crystal; symmetry; theory; electron occupation of the 5d subshell per lanthanum atom; band center ε_5d − EF of occupied La states [eV]; electron occupation of the 4f subshell per lanthanum atom; band center ε_4f − EF of occupied La states [eV]; electron occupation of the 3d subshell per scandium atom; band center ε_3d − EF of occupied Sc states [eV]
orthorhombic Sc₂LaO₄; Cmcm, no. 63; r²SCAN; 1.3; -5.90; 0.2; -4.83; 1.3; -5.61